First-principles data

DFT-r2SCAN run on CaAu₃AlSn (C2/c) finished: interband ε2 (3 eV) = 8.9, interband ε2 (5 eV) = 4.5
DFT-r2SCAN run on InCr2S4 (Fd-3m) finished: unscreened plasma energy of free electrons = 2.26 eV, lowest plasmon = 1.25 eV, width of clear window above plasmon = 0.00 eV, sunlight absorbed by an opaque piece = 70 %, daylight through a 10 nm film = 67 %, mean interband ε2 from 800 to 2500 nm = 7.9
SG4 run on Ba2CuPd3Zn4 (C222), +2% uniaxial strain along [100] finished: calculated band gap = 0.00 eV
MVS run on Pd2TeSe6 (P-31m), (0001) surface, 4.8 Å film finished: surface electron affinity = 5.15 eV